compound, space group, theory, remark, result
FeTe, "Fm-3m, No. 225", r2SCAN+SOC, not the ground state, total magnetic moment per formula unit 3.53 μB
Ba4SrV5O15, "P1, No. 1", PBE+U, another spin order may be lower, total spin moment 3.0 μB/formula unit
HoFe4B, "P6/mmm, No. 191", r2SCAN+rVV10, 4f moments left out, total magnetic moment per formula unit 8.37 μB
HgCd3Bi4, "P21, No. 4", r²SCAN, -, total spin moment 0.00 μB/formula unit
2H-WS2, "P63/mmc, No. 194", r2SCAN+rVV10, -, total spin moment 0.00 μB/formula unit
InAl3P4, "Pmn21, No. 31", HSE06, -, net moment 0.00 μB per formula unit
CuNbSe2, Pbca, r2SCAN+rVV10, -, total spin moment 0.00 μB per formula unit
As2TeSe2, "C2/m, No. 12", rev-vdW-DF2, -, total spin moment 0.00 μB/formula unit
CaPd2As2, "Pccn, No. 56", r²SCAN, -, total spin moment per formula unit 0.00 μB
Ca2RuIrO6, "P21/c, No. 14", HSE06, -, net magnetic moment 3.0 μB per formula unit
NaLaNi, Cmcm, r²SCAN, -, total magnetic moment 0.00 μB per formula unit
CaCo2Ga, "P63/mmc, No. 194", r²SCAN, -, total spin moment per formula unit 0.00 μB
Fe2Al2O5(OH)3, "Pm, No. 6", r2SCAN+rVV10, -, total magnetic moment 0.00 μB/formula unit
Ba2CaBiO6, "R-3, No. 148", PBE, -, net moment 1.0 μB per formula unit
Cs4CdSb2, "R-3m, No. 166", PBE, -, net moment per formula unit 0.00 μB
SiP2O7, "P63/m, No. 176", HSE06, -, magnetic moment per formula unit 0.00 μB
Ni2Co5Cu, "Cmmm, No. 65", PBEsol+SOC, another spin order may be lower, total magnetic moment per formula unit 9.23 μB
Ti2Ni9Si, "R-3m, No. 166", r²SCAN, -, net moment per formula unit 0.00 μB
LiY2CBi, "P4/mmm, No. 123", r²SCAN, -, total magnetic moment 0.00 μB per formula unit
TaNiSi, "P-62m, No. 189", r²SCAN, -, net magnetic moment 0.00 μB per formula unit
BaNiAs, "P21/c, No. 14", r²SCAN, -, net magnetic moment per formula unit 0.00 μB
Ga2Te3, "Imm2, No. 44", r²SCAN, -, net moment 0.00 μB per formula unit
Cu2InAlS4, "I-42m, No. 121", r²SCAN, -, magnetic moment 0.00 μB per formula unit
Na2MnSnCl6, R3, r2SCAN+U+rVV10, -, total magnetic moment 0.00 μB/formula unit
NaNb(BO3)2, "R-3, No. 148", r²SCAN, -, total magnetic moment per formula unit 0.00 μB
Fe2ZnGa, "I4/mmm, No. 139", AM05, -, total spin moment per formula unit 0.00 μB
W2V2STe7, "P3m1, No. 156", LDA, another spin order may be lower, total spin moment per formula unit 1.54 μB
RhPtAl, "Pnma, No. 62", r²SCAN, -, net magnetic moment 0.25 μB per formula unit
Y5Fe2Co3Ge, "Cmcm, No. 63", PBE, -, net moment per formula unit 0.00 μB
Mg2MnAl3, "R-3m, No. 166", r²SCAN, -, net moment 0.00 μB/formula unit
LiMnIrO6, "C2, No. 5", r²SCAN, -, magnetic moment 0.00 μB per formula unit
AgBrCl, "C2/m, No. 12", r2SCAN+rVV10, -, net moment 0.00 μB per formula unit